DFT results

intermetallic Ti6NbV2Zn3 (Cmmm)
functional: SG4
unit cell volume (24 atoms): 367.9 Å³
volume per atom: 15.33 Å³

intermetallic NiMn (P-6m2)
functional: PBE
remark: doubtful
unit cell volume: 21.47 Å³
number of formula units Z: 1

rubidium gold selenide RbAuSe3 (C2/c)
functional: r2SCAN+rVV10
unit cell volume (Z = 4): 592.4 Å³

Pt3Te8 (R-3)
functional: r2SCAN+rVV10
unit cell volume (hexagonal axes, 33 atoms): 828.0 Å³

cubic CoSe2 (Pa-3)
functional: LAK
unit cell volume (Z = 4): 245.8 Å³
volume per atom: 20.48 Å³

intermetallic MgInSnBi (P4mm)
functional: PBEsol
unit cell volume: 104.7 Å³
number of formula units Z: 1
volume per atom: 26.17 Å³

Li2Lu2CO2 (R-3m)
functional: r²SCAN
unit cell volume (hexagonal axes): 243.6 Å³
number of atoms in the cell: 21

RuIrCu2Al2 (Fmm2)
functional: optB88-vdW
unit cell volume: 337.6 Å³
number of atoms in the cell: 24

GeNiSi (F-43m)
functional: MACE-MPA-0 (machine-learned potential)
unit cell volume (Z = 4): 177.9 Å³

tin copper oxide SnCuO2 (P4mm)
functional: r2SCAN+D3(BJ)
remark: doubtful: it relaxed to a cell whose proportions differ from the given one's by over 8%
unit cell volume (4 atoms): 63.70 Å³

TiCu3S4 (P-43m)
functional: r2SCAN+SOC
unit cell volume: 161.1 Å³
number of atoms in the cell: 8

intermetallic VZn3 (Pm-3m)
functional: LDA
unit cell volume (Z = 1): 51.14 Å³